DFT results

Pt$_2$Si (100)/BiScO$_3$ (010) by r2SCAN+rVV10 (remark: this method failed a lab check: work of separation) → interface separation energy 1.63 J m⁻²
SrLuZn$_2$Ga$_2$ (space group No. 164) by r2SCAN → phonon-induced electrical resistivity parallel to the basal plane at 300 K 21.36 μΩ·cm, phonon-limited resistivity along the c axis at 300 K 49.28 μΩ·cm, λ 0.394, electron mean free path at 300 K 8.065 nm
Zr$_6$ZnBi$_2$ (space group No. 189) by r2SCAN → magnetic moment per atom 0.00 μ_B/atom
Rb2SrOs2O7 (space group I4/mmm) by r2SCAN → modulus of the Os atomic spin moment with SO coupling 0.98 μ_B